1. Sc4In3N7 (space group Immm, orthorhombic): HISS computed band gap 3.22 eV
2. RbBaInBr6 (space group P-31c): r2SCAN+rVV10 computed band gap 3.30 eV
3. Na3VSiO4(BO3) (space group P2_1/m, monoclinic): HSE06 hybrid DFT computed band gap 3.10 eV
4. Y2Zr4Ga3N3 (space group C2/c, monoclinic): HSE06 hybrid DFT computed band gap 0.00 eV